Within DFT-r2SCAN, Sn₃Y (space group I4/mmm, #139) is found to have an ε″ (interband, 0.5 eV) of 98, an ε″ (interband, 0.75 eV) of 73, an ε″ (interband, 1 eV) of 64, an ε″ (interband, 1.25 eV) of 55, an ε″ (interband, 1.5 eV) of 33 and an ε″ (interband, 2 eV) of 23.
AgCu2SbSe4 (space group I-42m) was studied in DFT-r2SCAN, where its ε″ (interband, 0.5 eV) equals 11, its ε″ (interband, 0.75 eV) equals 22, its ε″ (interband, 1 eV) equals 16, its ε″ (interband, 1.25 eV) equals 7.8, its ε″ (interband, 1.5 eV) equals 6.0 and its ε″ (interband, 2 eV) equals 6.0.
Ni₅SiSb (space group P4/mmm, #123) was studied in DFT-r2SCAN, where its ε″ (interband, 0.5 eV) equals 54, its ε″ (interband, 0.75 eV) equals 65, its ε″ (interband, 1 eV) equals 50, its ε″ (interband, 1.25 eV) equals 35, its ε″ (interband, 1.5 eV) equals 28 and its ε″ (interband, 2 eV) equals 15.
Ca2Mg2Zn (space group Cmc21) was studied in DFT-r2SCAN, where its ε″ (interband, 3 eV) equals 4.8 and its ε″ (interband, 5 eV) equals 2.4.
Ag₃PtY₂ (space group Pmm2, #25) was studied in DFT-r2SCAN, where its ε″ (interband, 3 eV) equals 6.9 and its ε″ (interband, 5 eV) equals 5.1.
Within DFT-r2SCAN, HgPt₄Yb (space group F4̄3m, #216) is found to have an ε″ (interband, 0.5 eV) of 57, an ε″ (interband, 0.75 eV) of 51, an ε″ (interband, 1 eV) of 43, an ε″ (interband, 1.25 eV) of 26, an ε″ (interband, 1.5 eV) of 20 and an ε″ (interband, 2 eV) of 22.
Within DFT-r2SCAN, Ta₃Ti (space group P4/mmm, #123) is found to have an ε″ (interband, 3 eV) of 15 and an ε″ (interband, 5 eV) of 17.
Within DFT-r2SCAN, Ni₂Mn₃ (space group P4/mmm, #123) is found to have an ε″ (interband, 0.5 eV) of 82, an ε″ (interband, 0.75 eV) of 55, an ε″ (interband, 1 eV) of 29, an ε″ (interband, 1.25 eV) of 18, an ε″ (interband, 1.5 eV) of 16 and an ε″ (interband, 2 eV) of 13.